First-principles data

When ScTi$_3$Co$_2$ (Pmc2$_1$) is calculated with r2SCAN, the E$_{hull}$ is 140 meV per atom, the cohesive energy (E$_{coh}$) is 4.72 eV atom⁻¹, the D(E$_F$) is 1.02 per eV per atom, the bare Sommerfeld coefficient is 14.40 mJ/(mol K²) and the ρ is 5.39 g/cc. When PdPt$_2$B$_2$ (Cc) is calculated with r2SCAN, the E$_{hull}$ is 42 meV per atom, the cohesive energy (E$_{coh}$) is 5.80 eV atom⁻¹, the D(E$_F$) is 0.14 per eV per atom, the bare Sommerfeld coefficient is 1.60 mJ/(mol K²), the ρ is 14.09 g/cc and the formation energy per atom including spin-orbit coupling is -0.212 eV atom⁻¹. We ran r2SCAN on HfTi$_5$Ga$_6$ (Immm) and found that its E$_{hull}$ is 36 meV per atom, its cohesive energy (E$_{coh}$) is 4.41 eV atom⁻¹, its D(E$_F$) is 0.62 per eV per atom, its bare Sommerfeld coefficient is 17.5 mJ/(mol K²), its ρ is 7.28 g/cc and its formation energy per atom including spin-orbit coupling is -0.505 eV atom⁻¹. When Ba2Ir2Al3 (C2/m) is calculated with r2SCAN, the E$_{hull}$ is 66 meV per atom, the cohesive energy (E$_{coh}$) is 4.78 eV atom⁻¹, the D(E$_F$) is 0.46 per eV per atom, the bare Sommerfeld coefficient is 7.63 mJ/(mol K²), the ρ is 7.50 g/cc and the formation energy per atom including spin-orbit coupling is -0.610 eV atom⁻¹. When Zr2Zn2Sn (Cmmm) is calculated with r2SCAN, the E$_{hull}$ is 53 meV per atom, the cohesive energy (E$_{coh}$) is 3.95 eV atom⁻¹, the D(E$_F$) is 0.48 per eV per atom, the bare Sommerfeld coefficient is 5.65 mJ/(mol K²), the ρ is 7.62 g/cc and the formation energy per atom including spin-orbit coupling is -0.435 eV atom⁻¹. We ran r2SCAN on Ni$_2$IrCu (Cmmm) and found that its E$_{hull}$ is 43 meV per atom, its cohesive energy (E$_{coh}$) is 5.05 eV atom⁻¹, its D(E$_F$) is 0.97 per eV per atom, its bare Sommerfeld coefficient is 9.12 mJ/(mol K²), its ρ is 13.11 g/cc and its formation energy per atom including spin-orbit coupling is 0.022 eV atom⁻¹. When TaNi$_{14}$Ga (P4/mmm) is calculated with r2SCAN, the E$_{hull}$ is 57 meV per atom, the cohesive energy (E$_{coh}$) is 4.86 eV atom⁻¹, the D(E$_F$) is 1.02 per eV per atom, the bare Sommerfeld coefficient is 38.4 mJ/(mol K²), the ρ is 10.07 g/cc and the formation energy per atom including spin-orbit coupling is -0.116 eV atom⁻¹. When Mg$_3$NiIn (Pmma) is calculated with r2SCAN, the E$_{hull}$ is 70 meV per atom, the cohesive energy (E$_{coh}$) is 2.52 eV atom⁻¹, the D(E$_F$) is 0.32 per eV per atom, the bare Sommerfeld coefficient is 3.75 mJ/(mol K²) and the ρ is 4.26 g/cc. We ran r2SCAN on PdPtGa (Pnma) and found that its E$_{hull}$ is 16 meV per atom, its cohesive energy (E$_{coh}$) is 4.83 eV atom⁻¹, its D(E$_F$) is 0.34 per eV per atom, its bare Sommerfeld coefficient is 2.43 mJ/(mol K²), its ρ is 13.97 g/cc and its formation energy per atom including spin-orbit coupling is -0.602 eV atom⁻¹. We ran r2SCAN on LaCu4Ga6 (P-6m2) and found that its E$_{hull}$ is 55 meV per atom, its cohesive energy (E$_{coh}$) is 3.61 eV atom⁻¹, its D(E$_F$) is 0.33 per eV per atom, its bare Sommerfeld coefficient is 8.5 mJ/(mol K²) and its ρ is 7.66 g/cc. We ran r2SCAN on Sr8GaRh3O16 (I-42m) and found that its E$_{hull}$ is 0.0 meV per atom, its cohesive energy (E$_{coh}$) is 5.13 eV atom⁻¹, its D(E$_F$) is 0.38 per eV per atom, its bare Sommerfeld coefficient is 24.6 mJ/(mol K²) and its ρ is 5.81 g/cc. We ran r2SCAN on ScRh$_4$Si$_2$ (Pnma) and found that its E$_{hull}$ is 0.0 meV per atom, its cohesive energy (E$_{coh}$) is 6.05 eV atom⁻¹, its D(E$_F$) is 0.39 per eV per atom, its bare Sommerfeld coefficient is 6.44 mJ/(mol K²) and its ρ is 8.66 g/cc. When La$_2$MgIr$_2$ (C2/c) is calculated with r2SCAN, the E$_{hull}$ is 29 meV per atom, the cohesive energy (E$_{coh}$) is 5.45 eV atom⁻¹, the D(E$_F$) is 0.39 per eV per atom, the bare Sommerfeld coefficient is 4.60 mJ/(mol K²), the ρ is 9.74 g/cc and the formation energy per atom including spin-orbit coupling is -0.666 eV atom⁻¹. When ScPd4In (C2/m) is calculated with r2SCAN, the E$_{hull}$ is 68 meV per atom, the cohesive energy (E$_{coh}$) is 4.51 eV atom⁻¹, the D(E$_F$) is 0.35 per eV per atom, the bare Sommerfeld coefficient is 4.98 mJ/(mol K²) and the ρ is 9.86 g/cc. We ran r²SCAN+rVV10 on Co$_5$RhTe$_{12}$ (C2/m) and found that its E$_{hull}$ is 42 meV per atom, its cohesive energy (E$_{coh}$) is 3.58 eV atom⁻¹, its D(E$_F$) is 0.45 per eV per atom, its bare Sommerfeld coefficient is 18.9 mJ/(mol K²), its ρ is 7.63 g/cc and its formation energy per atom including spin-orbit coupling is -0.197 eV atom⁻¹. We ran r2SCAN on Y5Rh2Sb (I4/mcm) and found that its E$_{hull}$ is 29 meV per atom, its cohesive energy (E$_{coh}$) is 5.09 eV atom⁻¹, its D(E$_F$) is 0.87 per eV per atom, its bare Sommerfeld coefficient is 16.40 mJ/(mol K²), its ρ is 6.36 g/cc and its formation energy per atom including spin-orbit coupling is -0.837 eV atom⁻¹. We ran r2SCAN on Sr$_5$Pt$_{19}$ (R$\bar{3}$m) and found that its E$_{hull}$ is 2 meV per atom, its cohesive energy (E$_{coh}$) is 5.56 eV atom⁻¹, its D(E$_F$) is 0.56 per eV per atom, its bare Sommerfeld coefficient is 31.9 mJ/(mol K²), its ρ is 15.1 g/cc and its formation energy per atom including spin-orbit coupling is -0.662 eV atom⁻¹. When BaCaRhIn$_2$ (P4/mmm) is calculated with r2SCAN, the E$_{hull}$ is 77 meV per atom, the cohesive energy (E$_{coh}$) is 3.39 eV atom⁻¹, the D(E$_F$) is 0.65 per eV per atom, the bare Sommerfeld coefficient is 7.65 mJ/(mol K²) and the ρ is 5.76 g/cc. We ran r²SCAN+U on Ba3NiIr2O9 (P63/mmc) and found that its E$_{hull}$ is 10 meV per atom, its D(E$_F$) is 0.43 per eV per atom, its bare Sommerfeld coefficient is 15.2 mJ/(mol K²), its ρ is 8.10 g/cc and its formation energy per atom including spin-orbit coupling is -1.979 eV atom⁻¹. We ran r2SCAN on Ti$_4$CAs$_2$P (P$\bar{3}$m1) and found that its E$_{hull}$ is 61 meV per atom, its cohesive energy (E$_{coh}$) is 5.50 eV atom⁻¹, its D(E$_F$) is 0.50 per eV per atom, its bare Sommerfeld coefficient is 9.44 mJ/(mol K²) and its ρ is 5.42 g/cc. We ran r2SCAN on tau-Hf$_3$Ni$_{20}$B$_6$ and found that its E$_{hull}$ is 0.0 meV per atom, its cohesive energy (E$_{coh}$) is 5.59 eV atom⁻¹, its D(E$_F$) is 0.65 per eV per atom, its bare Sommerfeld coefficient is 44.1 mJ/(mol K²), its ρ is 9.97 g/cc and its formation energy per atom including spin-orbit coupling is -0.446 eV atom⁻¹. We ran r2SCAN on Pd$_4$GeSi$_3$ (Pm) and found that its E$_{hull}$ is 30 meV per atom, its cohesive energy (E$_{coh}$) is 4.77 eV atom⁻¹, its D(E$_F$) is 0.25 per eV per atom, its bare Sommerfeld coefficient is 4.72 mJ/(mol K²) and its ρ is 8.00 g/cc. When MgHfPt$_2$Al$_2$ (P$\bar{3}$m1) is calculated with r2SCAN, the E$_{hull}$ is 80 meV per atom, the cohesive energy (E$_{coh}$) is 5.37 eV atom⁻¹, the D(E$_F$) is 0.41 per eV per atom, the bare Sommerfeld coefficient is 5.76 mJ/(mol K²), the ρ is 10.84 g/cc and the formation energy per atom including spin-orbit coupling is -0.931 eV atom⁻¹. When Cr$_2$CoGe (F$\bar{4}$3m) is calculated with r2SCAN, the E$_{hull}$ is 92 meV per atom, the cohesive energy (E$_{coh}$) is 3.90 eV atom⁻¹, the D(E$_F$) is 0.38 per eV per atom, the bare Sommerfeld coefficient is 3.64 mJ/(mol K²) and the ρ is 7.76 g/cc. We ran r2SCAN on NiPd$_5$ (P$\bar{6}$2m) and found that its E$_{hull}$ is 52 meV per atom, its cohesive energy (E$_{coh}$) is 4.15 eV atom⁻¹, its D(E$_F$) is 0.98 per eV per atom, its bare Sommerfeld coefficient is 13.92 mJ/(mol K²) and its ρ is 11.28 g/cc. When Mg$_6$Pd$_2$Sn (Immm) is calculated with r2SCAN, the E$_{hull}$ is 58 meV per atom, the cohesive energy (E$_{coh}$) is 2.79 eV atom⁻¹, the D(E$_F$) is 0.37 per eV per atom, the bare Sommerfeld coefficient is 7.83 mJ/(mol K²), the ρ is 4.32 g/cc and the formation energy per atom including spin-orbit coupling is -0.379 eV atom⁻¹. We ran r2SCAN on Ti$_2$V$_4$In$_3$C$_3$ (C2/c) and found that its E$_{hull}$ is 1 meV per atom, its cohesive energy (E$_{coh}$) is 5.40 eV atom⁻¹, its D(E$_F$) is 0.59 per eV per atom, its bare Sommerfeld coefficient is 16.7 mJ/(mol K²) and its ρ is 6.80 g/cc. We ran r2SCAN on MgNi5Al6 (Cmmm) and found that its E$_{hull}$ is 103 meV per atom, its cohesive energy (E$_{coh}$) is 4.38 eV atom⁻¹, its D(E$_F$) is 0.29 per eV per atom, its bare Sommerfeld coefficient is 8.3 mJ/(mol K²) and its ρ is 5.30 g/cc. We ran r2SCAN on Ca$_3$RuO$_6$ (R$\bar{3}$) and found that its E$_{hull}$ is 10 meV per atom, its cohesive energy (E$_{coh}$) is 5.37 eV atom⁻¹, its D(E$_F$) is 0.48 per eV per atom, its bare Sommerfeld coefficient is 11.4 mJ/(mol K²) and its ρ is 3.86 g/cc. We ran r2SCAN on MnPd6Zn5 (Cmmm) and found that its E$_{hull}$ is 7 meV per atom, its cohesive energy (E$_{coh}$) is 3.51 eV atom⁻¹, its D(E$_F$) is 0.20 per eV per atom, its bare Sommerfeld coefficient is 5.6 mJ/(mol K²) and its ρ is 10.02 g/cc. When Ca$_6$InO$_8$ (Fm$\bar{3}$m) is calculated with r2SCAN, the E$_{hull}$ is 80 meV per atom, the cohesive energy (E$_{coh}$) is 5.32 eV atom⁻¹, the D(E$_F$) is 0.31 per eV per atom, the bare Sommerfeld coefficient is 10.8 mJ/(mol K²) and the ρ is 3.70 g/cc. We ran r2SCAN on AgPt$_2$Te$_3$ (P$\bar{3}$m1) and found that its E$_{hull}$ is 23 meV per atom, its cohesive energy (E$_{coh}$) is 3.83 eV atom⁻¹, its D(E$_F$) is 0.15 per eV per atom, its bare Sommerfeld coefficient is 2.10 mJ/(mol K²), its ρ is 9.92 g/cc and its formation energy per atom including spin-orbit coupling is -0.298 eV atom⁻¹.